Computed values

MACE-MPA-0 (machine-learned potential) run on La3In2 (space group Immm, no. 71) finished: unit cell volume (Z = 2) = 323.7 Å³, volume per atom = 32.37 Å³
DFT (PBEsol) run on Cd3HgTe4 (space group P-43m, no. 215) (remark: doubtful) finished: unit cell volume = 274.4 Å³, number of formula units Z = 1
PET-OMat-S+D3(BJ) (machine-learned potential) run on ordered Sr0.5Ca1.5Ge (space group Pmc2_1, no. 26) finished: unit cell volume = 339.5 Å³, number of atoms in the cell = 12
DFT (r2SCAN) run on Ba2Cu2Cd2S5 (space group C2/m, no. 12) finished: unit cell volume (22 atoms) = 512.6 Å³, volume per atom = 23.30 Å³
DFT (r2SCAN) run on Ni2CuAl (space group Pmmn, no. 59) finished: unit cell volume (Z = 2) = 90.13 Å³
r2SCAN+rVV10 run on Tl2BaTa2O7 (space group I4/mmm, no. 139) finished: unit cell volume (Z = 2) = 365.0 Å³
DFT (r2SCAN) run on AuAg3 (space group P6_3/mmc, no. 194) finished: unit cell volume (8 atoms) = 139.1 Å³
optB88-vdW run on ZnSiAs2 (space group R3m, no. 160) finished: unit cell volume (hexagonal axes) = 274.9 Å³, number of atoms in the cell = 12, volume per atom = 22.91 Å³
DFT (r2SCAN) run on IrNi (space group Cmmm, no. 65) finished: unit cell volume = 51.71 Å³, number of formula units Z = 2
HSE06+D3(BJ) run on Sc3Br2ClI6 (space group Cm) finished: unit cell volume = 952.2 Å³, number of formula units Z = 2
r2SCAN+rVV10 run on ScHf2NbO8 (space group I-4, no. 82) finished: unit cell volume (24 atoms) = 261.2 Å³
hybrid DFT (HSE06) run on Ti3NbCo4Cu2 (space group Amm2, no. 38) finished: unit cell volume = 263.7 Å³, number of formula units Z = 2
r2SCAN+D3(BJ) run on Ti2NbZn3 (space group P4/mmm) finished: unit cell volume (Z = 1) = 90.51 Å³
DFT (r2SCAN) run on Ta5NbN3 (space group Cm) finished: unit cell volume = 240.4 Å³, number of atoms in the cell = 18, volume per atom = 13.35 Å³
CHGNet 0.3.0 (machine-learned potential) run on GaAlP2 (space group P3m1) finished: unit cell volume = 83.43 Å³, number of formula units Z = 1
hybrid DFT (HSE06) run on B2 CoZr (space group Pm-3m) (remark: not the ground state) finished: unit cell volume = 34.08 Å³, number of atoms in the cell = 2
hybrid DFT (HSE06) run on SrHfP2 (space group R-3m, no. 166) finished: unit cell volume (hexagonal axes, 12 atoms) = 272.1 Å³
DFT (r2SCAN) run on TiVZn6 (space group P4/mmm, no. 123) finished: unit cell volume = 114.1 Å³, number of formula units Z = 1
DFT (PBEsol) run on Ni6Ga2Cd (space group C2/m, no. 12) finished: unit cell volume (Z = 2) = 215.9 Å³, volume per atom = 12.00 Å³
SevenNet-l3i5 (machine-learned potential) run on In2CuO4 (space group I4/mmm) finished: unit cell volume = 167.3 Å³, number of atoms in the cell = 14, volume per atom = 11.95 Å³
HISS run on Ga3B4P7 (space group I-4m2, no. 119) finished: unit cell volume (28 atoms) = 414.6 Å³
DFT (r2SCAN) run on PtIn2 (space group I4/mcm, no. 140) finished: unit cell volume = 245.4 Å³, number of atoms in the cell = 12
rev-vdW-DF2 run on wolframite-type MgWO4 finished: unit cell volume = 132.8 Å³, number of formula units Z = 2
DFT (r2SCAN) run on Ba4Cr3Ni5As8 (space group C2, no. 5) finished: unit cell volume = 831.6 Å³, number of formula units Z = 2, volume per atom = 20.79 Å³